Simulation summary

## LiMnAsO4 (Pnma)
r2SCAN+U results
rms displacement along one axis at 0 K (Li): 0.099 Å
rms displacement along one axis at 0 K (Mn): 0.044 Å
rms displacement along one axis at 0 K (As): 0.036 Å
rms displacement along one axis at 0 K (O): 0.060 Å

## orthorhombic La2Pd3 (Immm)
GGA-PBEsol results
remark: without LO-TO splitting
top optical phonon: 199 cm⁻¹

## tetragonal UNiGa5 (P4/mmm)
HSEsol results
remark: not the ground state
spin polarisation near the Fermi level: -12.79 %
largest spin moment on one atom: 1.852 μB

## tetragonal SnO, V_O-V_Sn
HSE results
binding energy (positive if they attract) (Fermi level at the valence band's top): 1.40 eV
binding energy (positive if they attract) (Fermi level at mid-gap): 1.34 eV
binding energy (positive if they attract) (between neutral defects): 1.95 eV

## cubic NiCo5Se8 (F-43m)
r²SCAN results
magnetisation: 0.050 T
spin polarisation at Fermi level: 64 %

## AgCuPO4 (P21/c)
r²SCAN results
electron mass (along b): 14 m_e
electron mass (at 17° from c): 40 m_e

## NaBaScSi2O7 (P21/m)
HSE results
electronic permittivity: 2.92
refractive index: 1.71
birefringence: 0.033
reflectance below the gap: 0.069
electronic polarisability: 15.0 Å³ per formula unit

## type-II clathrate Ge
r²SCAN results
highest mode slope: 5.0 cm-1/GPa
highest mode Gruneisen parameter: 1.09
least Gruneisen parameter of modes from 50 cm-1: -0.3
bulk modulus: 62 GPa
experiment: Ge (phase not stated): bulk modulus = 76.8 GPa (single crystal, 73 K, from single-crystal stiffnesses)

## monoclinic Nb2BeGe (P21/m)
r²SCAN results
nearest neighbours (Be–Ge): 2.25 Å
nearest neighbours (Nb–Be): 2.54 Å

## monoclinic SnReS4 (C2/m), cell parameters taken from SnReSe4
r2SCAN+rVV10 results
density of states within about 0.2 eV of the Fermi level: 0.381 states/eV per atom
spin polarisation near the Fermi level: 46.30 %
largest spin moment on one atom: 1.909 μB

## orthorhombic Ca2Ru2O7 (Ima2), (010) face, top layer half a plane of O, then half a plane of Ca2Ru2, half a plane of O and O, from the bulk band edges
HSE results
surface electron affinity: 4.71 eV

## orthorhombic LiP (P212121)
r²SCAN results
electrons per atom (filled shells, P 3p): 3.9
band centre from the valence band top (filled shells, P 3p): -3.38 eV